According to hybrid DFT (HSE06), Ni6SiTe2 (I4mm) has a maximum magnitude of the atomic-sphere moment μ(Ni) of 0.85 μB.

At the r2SCAN+rVV10 with HSE06 band edges level, Te vacancy in BaP4Te2 (Pnma) (site 4c at 0.44 0.25 0.44) shows a no-phonon line energy for hole trapping by the defect in charge state -2 of 1.24 eV, a Franck–Condon shift for hole capture at charge -2 of 0.49 eV, an average vibrational quantum for hole capture by a center of charge -2 of 17 meV, a lower bound on the Huang–Rhys factor S for hole capture in charge state -2 of 29.1, a classical activation energy for non-radiative capture of a hole by the defect with charge -2 of 0.29 eV and a vertical emission energy for radiative hole capture by the -2 state of 0.75 eV.

At the DFT (r2SCAN) level, Co3Pd9Te8 (R32) shows a max. atomic moment of 1.62 μB, a volume magnetization μ_0M of 0.00 T, an absolute value of the spin polarization at E_F of 0.00 % and an energy of the lowest non-ferromagnetic order relative to the ferromagnetic state of -87 meV per magnetic atom.

According to r2SCAN+rVV10 with HSE06 band edges, lanthanum substituting for barium (La_Ba) in trigonal Cu2BaGeSe4 (No. 152) (in the growth environment that most promotes this defect) has a formation energy (charge +1, Fermi level at VBM) of -0.24 eV and a formation energy (charge 0, Fermi level at VBM) of 1.41 eV.

At the r2SCAN+rVV10 level, orthorhombic hafnium sulfide (Hf2S5) (No. 63) shows a magnetization M of 0.00 μ_B/atom.

According to DFT (r2SCAN), orthorhombic lanthanum iron carbide (La2Fe5C4) (No. 69) has a volume magnetization μ_0M of 0.26 T and a spin polarization at the Fermi level of -30 %.

At the r2SCAN+U level, Cs2BiCu3F12 (R-3m) shows an energy above the convex hull of 23 meV atom⁻¹, a crystal density of 4.82 g/cm3 and a DFT+SOC formation energy of -2.245 eV atom⁻¹.

According to HSE06 fit to orders, melanothallite (Cu2OCl2) (transition: Néel) has a θ_CW (HSE06, fit to magnetic configurations) of 12 K.

According to r2SCAN with HSE06 band edges, a tin-on-aluminum antisite (Sn_Al) in orthorhombic calcium aluminum tin oxide (Ca2Al2Sn2O9) (No. 60) (remark: further charges may be stable) has a number of unpaired spins in charge state +1 of 0.00 and a number of unpaired spins in charge state 0 of 1.

According to r2SCAN+rVV10, glassy Sb–P–Te (30 at.% Sb, 8 at.% P and 62 at.% Te) (remark: a learned potential made the glass; this method failed its lab check; its conductivities tend to be low) has an Allen–Feldman κ at 100 K of 0.149 W/(m K), an Allen–Feldman κ at 150 K of 0.155 W/(m K), an Allen–Feldman κ at 200 K of 0.158 W/(m K), an Allen–Feldman κ at 250 K of 0.159 W/(m K), an Allen–Feldman κ at 400 K of 0.160 W/(m K) and an Allen–Feldman κ at 500 K of 0.160 W/(m K).

At the PET-OMat-S (machine-learned potential) level, trigonal La-Y-Cu-Ni compound LaYCu2Ni2 (No. 164) shows a B_0 of 81 GPa.

At the hybrid DFT (HSE06) level, cubic magnesium manganese sulfide (Mg3MnS4) (No. 215) shows a computed E_gap of 3.95 eV.